formula, space group, theory, result
HfSiO4, F-43m, MACE-MPA-0+D3(BJ) (machine-learned potential), volume of the unit cell (24 atoms) 558.2 Å³
MnPtNi2, C2/m, SevenNet-0 (machine-learned potential), volume of the unit cell (Z = 2) 100.0 Å³